Q: What does PBEsol+DMFT give for HfTa2NbC3 (space group R3m)?
A: The γ<sub>el</sub> is 13.979 mJ/(mol K²).

Task: estimate the PBEsol+DMFT result for hexagonal Ni<sub>2</sub>Te (space group P6<sub>3</sub>/mmc).
Answer: γ<sub>el</sub> 8.598 mJ/(mol K²)

Q: What does PBEsol+DMFT give for LiMgPdSn-type VFeCoSi?
A: The γ<sub>el</sub> is 42.80 mJ/(mol K²).

Q: What does PBEsol+DMFT give for YTiIr2Al (space group I-4m2)?
A: The γ<sub>el</sub> is 9.170 mJ/(mol K²).

Task: estimate the PBEsol+DMFT result for NbTa3Si2 (space group Fmm2).
Answer: γ<sub>el</sub> 6.930 mJ/(mol K²)

Q: What does PBEsol+DMFT give for hexagonal MoIrSi (space group P-62m)?
A: The γ<sub>el</sub> is 7.968 mJ/(mol K²).

Q: What does PBEsol+DMFT give for tetragonal CoNiP (space group P4/nmm) (under biaxial strain of -3% in the (100) plane)?
A: The γ<sub>el</sub> is 1.440 mJ/(mol K²).

Q: What does PBEsol+DMFT give for orthorhombic Nb<sub>2</sub>AgAuIn<sub>2</sub> (space group Amm2)?
A: The γ<sub>el</sub> is 20.850 mJ/(mol K²).

Task: estimate the PBEsol+DMFT result for orthorhombic Mn<sub>2</sub>MoWPt<sub>2</sub>Ni<sub>2</sub> (space group Fmmm).
Answer: γ<sub>el</sub> 51.112 mJ/(mol K²)

Q: What does PBEsol+DMFT give for tetragonal ZrPd<sub>2</sub>Au (space group I4/mmm)?
A: The γ<sub>el</sub> is 3.168 mJ/(mol K²).

Q: What does PBEsol+DMFT give for tetragonal YCo<sub>2</sub>Si<sub>2</sub> (space group I4/mmm)?
A: The γ<sub>el</sub> is 8.045 mJ/(mol K²).

Task: estimate the PBEsol+DMFT result for orthorhombic TlInCuCl<sub>2</sub>Br<sub>2</sub> (space group Cmmm).
Answer: γ<sub>el</sub> 8.442 mJ/(mol K²)

Task: estimate the PBEsol+DMFT result for rhombohedral Ta<sub>2</sub>W<sub>3</sub>Ti<sub>2</sub> (space group R-3m).
Answer: γ<sub>el</sub> 22.498 mJ/(mol K²)

Q: What does PBEsol+DMFT give for tetragonal VCo<sub>5</sub>Cu<sub>2</sub> (space group I4/mmm)?
A: The γ<sub>el</sub> is 44.624 mJ/(mol K²).

Q: What does PBEsol+DMFT give for trigonal CoCu (space group P-3m1) (external pressure of 10 GPa)?
A: The γ<sub>el</sub> is 14.396 mJ/(mol K²).

Task: estimate the PBEsol+DMFT result for orthorhombic BaFeNiP<sub>2</sub> (space group F222).
Answer: γ<sub>el</sub> 19.825 mJ/(mol K²)

Task: estimate the PBEsol+DMFT result for RhP (space group P63/mmc).
Answer: γ<sub>el</sub> 2.972 mJ/(mol K²)

Task: estimate the PBEsol+DMFT result for the (100) surface of Pt2Ni5 (space group C2/m) (11.9 Å film).
Answer: γ<sub>el</sub> 99.82 mJ/(mol K²)

Task: estimate the PBEsol+DMFT result for tetragonal NiIn<sub>4</sub>Ag (space group P4/mmm).
Answer: γ<sub>el</sub> 5.814 mJ/(mol K²)

Task: estimate the PBEsol+DMFT result for SrRu2O6 (space group P-31m) (+2.25% shear strain between [1-100] and [0001]).
Answer: γ<sub>el</sub> 9.738 mJ/(mol K²)

Task: estimate the PBEsol+DMFT result for TiCo2Al2 (space group R3m) (-1% uniaxial strain along [0001]).
Answer: γ<sub>el</sub> 24.645 mJ/(mol K²)

Task: estimate the PBEsol+DMFT result for tetragonal HfV<sub>3</sub>P<sub>2</sub> (space group I4mm).
Answer: γ<sub>el</sub> 15.858 mJ/(mol K²)

Task: estimate the PBEsol+DMFT result for Fe3Si4 (space group C2/m).
Answer: γ<sub>el</sub> 36.855 mJ/(mol K²)

When Nb (bcc, Im-3m) at ambient pressure is measured, the Sommerfeld coefficient is 7.79 mJ/(mol K²).
Task: estimate the PBEsol+DMFT result for orthorhombic Nb (space group Fddd) (external pressure of 9 GPa).
Answer: γ<sub>el</sub> 2.703 mJ/(mol K²)

Task: estimate the PBEsol+DMFT result for cubic WCr<sub>4</sub>Al (space group F-43m).
Answer: γ<sub>el</sub> 10.116 mJ/(mol K²)

Q: What does PBEsol+DMFT give for hexagonal Ni<sub>5</sub>In (space group P-62m) (with the lattice vectors of Cu<sub>5</sub>In)?
A: The γ<sub>el</sub> is 75.06 mJ/(mol K²).

Q: What does PBEsol+DMFT give for a (0001) film of HfSi2 (about 11 Å thick, with V for the outermost Hf)?
A: The γ<sub>el</sub> is 8.064 mJ/(mol K²).

Task: estimate the PBEsol+DMFT result for NbW2MoS8 (space group Pmm2) (+2.4% shear strain between [001] and [100]).
Answer: γ<sub>el</sub> 6.80 mJ/(mol K²)

Task: estimate the PBEsol+DMFT result for tetragonal AlRh<sub>2</sub>Si (space group P4/mmm).
Answer: γ<sub>el</sub> 3.280 mJ/(mol K²)

Task: estimate the PBEsol+DMFT result for monoclinic Fe<sub>3</sub>Ir<sub>8</sub> (space group C2/m) (+2.25% shear deformation between [001] and [010]).
Answer: γ<sub>el</sub> 54.92 mJ/(mol K²)

Q: What does PBEsol+DMFT give for orthorhombic RuSi (space group Cmcm)?
A: The γ<sub>el</sub> is 4.204 mJ/(mol K²).

Task: estimate the PBEsol+DMFT result for the (101) face of tetragonal RhAuIn<sub>4</sub> (space group P4/mmm) (3.7 Å slab).
Answer: γ<sub>el</sub> 10.716 mJ/(mol K²)